Computed values

Calculations on Ir₂CoGe₄ (C2/m) with optPBE-vdW yield a DOS near EF (about ±0.2 eV) of 0.396 states/eV per atom, a spin polarization near the Fermi level of -11.06 % and a maximum site-projected spin moment of 0.432 μ_B.
With r2SCAN, we obtain for La5Zn4Sn (P4/mmm) an E_f of -0.4 eV/atom.